Simulation summary

Calculations on monoclinic NaEuBO$_3$ [C2/c] with r2SCAN yield a unit-cell volume of 291.1 Å³ and a number of formula units Z of 4. Calculations on triclinic In$_4$As$_2$Se$_3$ [P1] with r2SCAN+rVV10 yield a unit-cell volume of 256.5 Å³ and a number of atoms in the cell of 9. With MACE-MPA-0 (machine-learned potential), we obtain for monoclinic Ag$_2$YGaGeO$_6$ [C2] a unit-cell volume (Z = 2) of 326.4 Å³. With PBEsol, we obtain for monoclinic Zn$_2$WO$_4$ [C2/c] a unit-cell volume (Z = 4) of 371.2 Å³.